Simulation summary

formula & space group & system & observed & functional & result \\
\hline
(310)-oriented InSc$_2$S$_4$ surface & Fd-3m & - & - & r2SCAN meta-GGA & work function Φ 4.11 eV \\
InZn$_{15}$ & P-6m2 & substitutional Sn impurity at the Zn site (site 3 of 5), 1 out of 45 & - & MACE-MPA-0 (machine-learned potential) & ΔE$_{sub}$ 0.59 eV \\
orthorhombic Al$_6$Mn & - & under +3.6% shear between [001] and [100] & unstrained Al6Mn (Cmcm): band gap = 0 eV (metallic, no gap) & HISS & theoretical VBM–CBM gap 0.00 eV \\
Ti4GaPN2 & P-6m2 & - & - & r2SCAN meta-GGA & titanium 3d density of states at the Fermi energy per eV per titanium atom 0.54; gallium 4s density of states at the Fermi energy per eV per gallium atom 0.007; gallium 4p density of states at the Fermi energy per eV per gallium atom 0.15; phosphorus 3p density of states at the Fermi energy per eV per phosphorus atom 0.049; nitrogen 2p density of states at the Fermi energy per eV per nitrogen atom 0.030 \\
Mg$_2$Ba$_2$P$_2$O & I4/mmm & - & - & r2SCAN meta-GGA & direction-averaged hole mass m$_h$ (harmonic mean) 0.703 m_e \\
In$_2$Sr$_2$BaSb$_4$ & C2/m & - & - & r2SCAN+rVV10 & barium 5d density of states at the Fermi energy per eV per barium atom 0.042; strontium 4d density of states at the Fermi energy per eV per strontium atom 0.031; indium 5s density of states at the Fermi energy per eV per indium atom 0.082; indium 5p density of states at the Fermi energy per eV per indium atom 0.047; antimony 5s density of states at the Fermi energy per eV per antimony atom 0.010; antimony 5p density of states at the Fermi energy per eV per antimony atom 0.077 \\
ScGaO3 & Pm-3m & - & - & r2SCAN meta-GGA & mean atomic volume 10.4 Å^3/atom \\
MgLa$_3$ & I4/mmm & - & - & r2SCAN meta-GGA & Drude plasma frequency 3.82 eV; √⟨v_F²⟩ 3.97 ×10⁵ m/s; resistivity–mean free path product (ρλ) 14.0 ×10⁻¹⁶ Ω m²; smallest intraband plasma frequency 3.79 eV; maximum Drude plasma frequency 3.84 eV; resistivity–mean free path product along the best axis 13.6 ×10⁻¹⁶ Ω m² \\
ordered Sr$_{0.75}$Ca$_{0.25}$Te & Cmmm & mobile electrons & - & r2SCAN + SOC & thermopower at 900 K for a doping level of 1e+18 cm⁻³ -628 uV/K; thermopower at 900 K for a doping level of 1e+19 cm⁻³ -430 uV/K; thermopower at 900 K for a doping level of 1e+20 cm⁻³ -238 uV/K; thermopower at 900 K for a doping level of 1e+21 cm⁻³ -85 uV/K \\
Ta$_2$HfTe$_6$ & C2/m & - & - & r2SCAN+rVV10 & total spin moment (SOC included) 0.39 μB per formula unit \\
tetraindium triselenide & Pnnm & temperature: 300, bands: hse06, carriers: holes, doping: 19 & - & perturbation theory (r2SCAN) & clamped-ion permittivity ε$_∞$ used for AMSET transport calculations 13.0 \\
CrNa$_5$Br$_8$ & Cmmm & - & - & r2SCAN+U+rVV10 shifted to the HSE06 gap & n$_a$(589 nm) 1.82; n$_b$(589 nm) 1.82; refractive index at 589 nm for light polarized along c 1.83 \\